K3GdI6 in C2 was studied in r2SCAN+rVV10 (remark: the magnetic order is undecided), where its magnetic moment equals 7.0 μB/formula unit. CoNi4Fe3 in Cmm2 was studied in PBEsol (remark: another spin order may be lower), where its net moment equals 11.70 μB/formula unit. Within r²SCAN, ilmenite NiTiO3 in R-3 (remark: not the ground state) is found to have a total magnetic moment of 2.0 μB per formula unit. Within r²SCAN, tetragonal CrB in I41/amd (remark: the magnetic order is undecided) is found to have a magnetic moment of 0.00 μB per formula unit. Heusler Rh2MnSn in Fm-3m was studied in BLYP (remark: in its own antiferromagnetic order), where its net magnetic moment equals 0.00 μB/formula unit. Within r2SCAN+rVV10, TiNb2Mn3 in P4/mmm is found to have a net magnetic moment of 0.48 μB per formula unit. Ag2CdGeS4 in Pmn21 was studied in HSE06, where its net magnetic moment equals 0.00 μB/formula unit. CrB-type YSi in Cmcm was studied in r²SCAN, where its magnetic moment equals 0.00 μB/formula unit. Within HSE06, RbGaSe2 in I4/mcm is found to have a magnetic moment per formula unit of 0.00 μB. Within LDA, NiPt in I41/amd is found to have a total magnetic moment of 0.89 μB/formula unit. HgSb2O6 in P-31m was studied in r²SCAN, where its magnetic moment per formula unit equals 0.00 μB. NbFeNiAs in P21/m was studied in r2SCAN+rVV10 (remark: the magnetic order is undecided), where its net moment per formula unit equals 2.57 μB. α-Al2O3 in R-3c was studied in HSE06, where its net magnetic moment equals 0.00 μB per formula unit. Ca2AuGa7 in P4mm was studied in r²SCAN, where its total magnetic moment equals 0.00 μB per formula unit. AlSb in F-43m was studied in r²SCAN, where its magnetic moment equals 0.00 μB/formula unit. SrCrO2 in P4/mmm was studied in r²SCAN, where its total magnetic moment per formula unit equals 0.00 μB. Within LAK, HfVN2 in P4/mmm (remark: another spin order may be lower) is found to have a magnetic moment of 2.08 μB per formula unit. Within r²SCAN, K2Mn4O7 in P-31m (remark: another spin order may be lower) is found to have a total spin moment of 16.00 μB/formula unit. CoB in Pnma was studied in revPBE, where its net magnetic moment equals 0.00 μB/formula unit. Within HSE06, Be2PH in R-3m is found to have a M_tot per f.u. of 0.00 μ_B. Within r²SCAN, TiTaMo4 in Cmmm is found to have a M_tot per f.u. of 0.00 μ_B. Ba8Fe7GaSi4O28 in P2 was studied in r2SCAN+U (remark: the magnetic order is undecided), where its magnetic moment equals 5.00 μB per formula unit. thortveitite-type Mn2As2O7 was studied in HSE06 (remark: not the ground state), where its total magnetic moment equals 10.00 μB/formula unit. HfZrTiMnAl3 in P3m1 was studied in SCAN (remark: doubtful; another spin order may be lower), where its total magnetic moment equals 2.10 μB/formula unit. BiCuTe in Pnma was studied in r2SCAN+rVV10, where its magnetic moment per formula unit equals 0.00 μB. Within PBEsol, CoRhAg2Cu4 in P4/nmm (remark: another spin order may be lower) is found to have a magnetic moment of 1.67 μB per formula unit. Within r²SCAN, Zr5B4 in Immm (remark: the magnetic order is undecided) is found to have a magnetic moment of 0.7 μB per formula unit. Ba2Nb4O7 in P4/mmm was studied in r²SCAN, where its total spin moment equals 0.00 μB/formula unit. Pb15PdZr4Ti12O48 in Cm was studied in r2SCANh, where its total magnetic moment per formula unit equals 0.00 μB. Within r2SCAN+U, MnVF4 in P21/c is found to have a total spin moment of 0.00 μB per formula unit. Fe6Co2PdNi in P4mm was studied in mBEEF (remark: another spin order may be lower), where its total magnetic moment per formula unit equals 21.83 μB. Within PBEsol, W5Fe in P4/mmm (remark: another spin order may be lower) is found to have a total spin moment of 2.14 μB/formula unit.